Simulation summary

r2SCAN+rVV10 gives MnMo$_{17}$S$_{36}$ [Amm2] (remark: the magnetic order is undecided) a largest atom-resolved magnetic moment of 1.89 Bohr magnetons, a volume magnetization μ$_{0M}$ of 0.01 T and an energy change from FM to the most stable non-FM ordering of 0.0 meV per magnetic atom.
r2SCAN+U gives colquiriite-type LiCaCrF$_{6}$ (remark: the magnetic order is undecided) a largest atom-resolved magnetic moment of 2.41 Bohr magnetons, a volume magnetization μ$_{0M}$ of 0.32 T and an energy change from FM to the most stable non-FM ordering of 0.0 meV per magnetic atom.
DFT-r2SCAN gives Al$_{2}$IrO$_{5}$ [P2$_{1}$/c] (remark: the magnetic order is undecided) a largest atom-resolved magnetic moment of 0.13 Bohr magnetons, a volume magnetization μ$_{0M}$ of 0.03 T, an unsigned degree of spin polarisation at E$_{F}$ of 3 % and an energy change from FM to the most stable non-FM ordering of 0.0 meV per magnetic atom.
r2SCAN+U+rVV10 gives MgCo$_{2}$Si$_{4}$O$_{10}$F$_{2}$ [C2/m] (remark: the magnetic order is undecided) a largest atom-resolved magnetic moment of 2.63 Bohr magnetons, a volume magnetization μ$_{0M}$ of 0.31 T and an energy change from FM to the most stable non-FM ordering of 0.0 meV per magnetic atom.
r2SCAN+U gives ScVO$_{3}$ [P6$_{3}$mc] (remark: the magnetic order is undecided) a largest atom-resolved magnetic moment of 1.49 Bohr magnetons, a volume magnetization μ$_{0M}$ of 0.41 T and an energy change from FM to the most stable non-FM ordering of 0.0 meV per magnetic atom.
r2SCAN+rVV10 predicts that V$_{3}$NiSb$_{5}$ [C2/m] has a largest atom-resolved magnetic moment of 2.00 Bohr magnetons, a volume magnetization μ$_{0M}$ of 0.00 T and an unsigned degree of spin polarisation at E$_{F}$ of 0.00 %.
DFT-r2SCAN gives Y$_{4}$MnN$_{5}$ [Cmcm] a largest atom-resolved magnetic moment of 2.79 Bohr magnetons, a volume magnetization μ$_{0M}$ of 0.00 T, an unsigned degree of spin polarisation at E$_{F}$ of 0.00 % and an energy change from FM to the most stable non-FM ordering of -61 meV per magnetic atom.
DFT-r2SCAN predicts that TaMnSi$_{2}$ [Cmcm] has a largest atom-resolved magnetic moment of 2.53 Bohr magnetons, a volume magnetization μ$_{0M}$ of 0.00 T, an unsigned degree of spin polarisation at E$_{F}$ of 0.00 % and an energy change from FM to the most stable non-FM ordering of -31 meV per magnetic atom.
DFT-r2SCAN gives Fe2Co [P4/mmm] a largest atom-resolved magnetic moment of 3.04 Bohr magnetons, a volume magnetization μ$_{0M}$ of 2.49 T, an unsigned degree of spin polarisation at E$_{F}$ of 30 % and an energy change from FM to the most stable non-FM ordering of 253 meV per magnetic atom. As measured, Fe2Co (phase not stated) has a saturation magnetisation of 2.43 T (298 K, saturation induction, approximate composition).
DFT-r2SCAN gives Cu$_{2}$MnGeTe$_{4}$ [I$\bar{4}$2m] a largest atom-resolved magnetic moment of 4.34 Bohr magnetons, a volume magnetization μ$_{0M}$ of 0.00 T and an energy change from FM to the most stable non-FM ordering of -13 meV per magnetic atom.
r2SCAN+U predicts that ilmenite CoMnO$_{3}$ has a largest atom-resolved magnetic moment of 2.58 Bohr magnetons, a volume magnetization μ$_{0M}$ of 0.00 T and an energy change from FM to the most stable non-FM ordering of -52 meV per magnetic atom. Experiment gives it a saturation magnetisation of 0.161 T (ilmenite, 298 K).
DFT-r2SCAN gives Mn$_{2}$Fe$_{3}$ [C2/c] a largest atom-resolved magnetic moment of 3.61 Bohr magnetons, a volume magnetization μ$_{0M}$ of 2.78 T, an unsigned degree of spin polarisation at E$_{F}$ of 47 % and an energy change from FM to the most stable non-FM ordering of 44 meV per magnetic atom.
DFT-r2SCAN predicts that Gd$_{3}$Ni$_{6}$Al$_{2}$ [Im$\bar{3}$m] has a largest atom-resolved magnetic moment of 7.10 Bohr magnetons, a volume magnetization μ$_{0M}$ of 1.48 T, an unsigned degree of spin polarisation at E$_{F}$ of 32 % and an energy change from FM to the most stable non-FM ordering of 9 meV per magnetic atom.
r2SCAN+rVV10 predicts that K4MnNb2Te8 [P-1] has a largest atom-resolved magnetic moment of 4.27 Bohr magnetons, a volume magnetization μ$_{0M}$ of 0.00 T and an energy change from FM to the most stable non-FM ordering of -2 meV per magnetic atom.
r2SCAN+U predicts that Ca$_{2}$MnSbO$_{6}$ [C2/m] has a largest atom-resolved magnetic moment of 3.34 Bohr magnetons, a volume magnetization μ$_{0M}$ of 0.00 T and an energy change from FM to the most stable non-FM ordering of -4 meV per magnetic atom.
DFT-r2SCAN predicts that Co$_{2}$Sn$_{3}$ [C2/c] has a largest atom-resolved magnetic moment of 0.64 Bohr magnetons, a volume magnetization μ$_{0M}$ of 0.00 T, an unsigned degree of spin polarisation at E$_{F}$ of 0.00 % and an energy change from FM to the most stable non-FM ordering of -9 meV per magnetic atom.